Computed values

r2SCAN+rVV10 gives rhombohedral InSiTe (R-3m) an E_exf per unit area of 16.4 meV/Å², an E_exf per atom of 40 meV/atom, an ionization potential (IP) of the isolated layer of 5.42 eV and an electron affinity of an isolated layer of 4.22 eV.